Ba5Au2N2 (C2/m)
functional: HSE
computed Eg^SOC: 0.00 eV

Ag4 Te4 Ti1 (I-42m)
functional: PBEsol+DMFT
largest persistent d-electron local moment in the paramagnet: 0.031 μB
largest instantaneous d-electron local moment: 1.605 μB

ThCr2Si2-type LaCo2P2 (I4/mmm), at 6 GPa
functional: r²SCAN
wavenumber of the lowest-lying optical phonon at the Brillouin zone centre (negative if imaginary): 134.6 cm-1

Al1 Bi1 In1 Sb1 (Pmm2), (010) biaxial strain, ε = -1.6%
functional: r²SCAN
wavenumber of the lowest-lying optical phonon at the Brillouin zone centre (negative if imaginary): 37.94 cm-1

C1 P2 Ti4 (Pbam)
functional: r²SCAN
electric field gradient Vzz at C: -1.50 ×10²¹ V/m²
electric field gradient asymmetry η at the carbon nucleus: 0.29
electric field gradient Vzz at P: 2.36 ×10²¹ V/m²
electric field gradient asymmetry η at the phosphorus nucleus: 0.10

Nb1 Ni15 Sb4 (C2/m)
functional: r²SCAN
bulk modulus: 194 GPa

Ag1 Au1 Hf2 (Pmma)
functional: r²SCAN
ε2^inter(0.5 eV): 14
ε2^inter(0.75 eV): 7.5
ε2^inter(1 eV): 13
ε2^inter(1.25 eV): 21
ε2^inter(1.5 eV): 23
ε2^inter(2 eV): 19

AgInSnTe4 (I-4), at 300 K
functional: r2SCAN+rVV10
phonon frequency at which cumulative κ_lat reaches 50% of the total: 26 cm-1
phonon frequency at which cumulative κ_lat reaches 90% of the total: 45 cm-1

Ag1 Al1 S1 Se1 (Cc), F_Se
functional: HSE
transition level ε(−1/+1) measured from the VBM: 2.07 eV
transition level ε(−1/+1) measured down from the CBM: 0.61 eV

B3 Li6 Nd1 O9 (P21/c)
functional: r²SCAN
number of electrons in occupied 5d states per Nd atom: 1.2
Nd 5d-band center vs. VBM (occupied states): -3.01 eV
number of electrons in occupied 2p states per B atom: 1.1
B 2p-band center vs. VBM (occupied states): -4.16 eV
number of electrons in occupied 2p states per O atom: 5.1
O 2p-band center vs. VBM (occupied states): -2.48 eV

Co1 Mo1 Ta2 (P4/mmm)
functional: r2SCAN with spin–orbit coupling
Mo orbital moment for magnetization along the c axis: 0.003 μB
Co orbital moment for magnetization along the c axis: 0.089 μB
orbital moment of Co for a-axis magnetisation: 0.092 μB

tetragonal MgF2 (110)/cubic InP (110) heterostructure
functional: r2SCAN+rVV10 with HSE06 band edges
barrier height for holes going from MgF2 to InP: -6.01 eV
barrier height for electrons going from InP to MgF2: 2.24 eV